DFT results

r2SCAN+rVV10 gives Na₂LiZnBr₅ (space group #36) a formation energy of -1.49 eV/atom.

r2SCAN+U+rVV10 gives RbTl₂MnCl₆ (space group #14) an average spin moment per Mn atom including induced moments of 4 Bohr magnetons.

r2SCAN gives SrCa5Mg3 (space group P63/mcm) an unscreened plasma frequency of 3.02 eV, a square root of the mean-square Fermi velocity of 3.81 ×10⁵ m/s, a resistivity–mean free path product (ρλ) of 22.4 ×10⁻¹⁶ Ω m², a minimum plasma frequency of 2.81 eV, a largest principal plasma frequency of 3.40 eV and a ρλ product along the best axis of 17.2 ×10⁻¹⁶ Ω m².

r2SCAN with HSE06 band edges gives As incorporated on the Se sublattice (AsSe) in Al₂Se₃ (space group #9) (4a (0.36, 0.41, 0.12), allowed μi giving the lowest defect ΔHf) (remark: further charges may be stable) a defect formation energy at mid-gap of 0.45 eV.

r2SCAN gives RbC6O2Br4 (space group P212121) a mean Bader charge on rubidium atoms of 0.90 e, a mean Bader charge on carbon atoms of 0.28 e, a mean Bader charge on oxygen atoms of -1.22 e and a mean Bader charge on bromine atoms of -0.04 e.

r2SCAN predicts that MgPd₆Zn (space group #123) has a B0 of 156 GPa.

r2SCAN gives SrCo2Si (space group R-3m) an ε″ (interband, 0.5 eV) of 9.2, an ε″ (interband, 0.75 eV) of 7.9, an ε″ (interband, 1 eV) of 11, an ε″ (interband, 1.25 eV) of 10, an ε″ (interband, 1.5 eV) of 13 and an ε″ (interband, 2 eV) of 13.

r2SCAN+rVV10 gives RhCuAl₄ (space group #12) a formation energy of -0.43 eV/atom.

r2SCAN+rVV10 predicts that PdS₆Br₂ (space group #2) has a calculated energy gap of 1.19 eV.

r2SCAN gives Sc₅CuGa₄ (space group #123) a mean interband ε″ (800–2500 nm) of 30.

r2SCAN predicts that a Remeika phase La₃Rh₄Sn₁₃(110) slab (terminated by half a layer of Rh₂Sn, with 3 Sn beneath) has a WF of 4.11 eV.

r2SCAN with HSE06 band edges predicts that Zn on S's site in ZnBe2S3 (space group Fdd2) (site 16b at 0.02 0.08 0.62, in the growth that favours it most) has a defect formation energy at mid-gap of 3.57 eV.

rev-vdW-DF2 gives YbB₆ (space group #221) a cell parameter a of 4.109 Å. In experiments on YbB6 (Pm-3m), a = 4.148 Å (polycrystal).

r2SCAN+U gives Sr2MnMoO6 (space group P1) a total magnetic moment per atom of 0.00 μB/atom.

r2SCAN predicts that Ba₂NbO₃N (space group #63) has a n(Ba 5p) per atom summed over filled states of 5.9, a barycentre of the filled part of the Ba 5p band referenced to the valence band edge Ev of -11.73 eV, a n(Nb 4d) per atom summed over filled states of 2.7, a barycentre of the filled part of the Nb 4d band referenced to the valence band edge Ev of -3.70 eV, a n(O 2p) per atom summed over filled states of 5.2 and a barycentre of the filled part of the O 2p band referenced to the valence band edge Ev of -2.63 eV.

HSE06 predicts that TlPuBr₄ (space group #12) has a calculated monolayer energy gap of 2.86 eV.